[r²SCAN] CoPdPt4 [P4/mmm] (remark: metallic, and in good metals electrons carry most of the heat): ratio of bulk modulus to shear modulus = 2.91, longitudinal wave speed cL = 4.44 km/s, shear sound velocity = 2.16 km/s, mean sound velocity vm = 2.42 km/s, TD = 295 K, minimum lattice thermal conductivity κ_min = 0.82 W/(m·K)
[r²SCAN] Sr2YSbO6 [Fm-3m]: ratio of bulk modulus to shear modulus = 2.01, longitudinal wave speed cL = 6.62 km/s, shear sound velocity = 3.62 km/s, mean sound velocity vm = 4.04 km/s, TD = 495 K, minimum lattice thermal conductivity κ_min = 1.3 W/(m·K)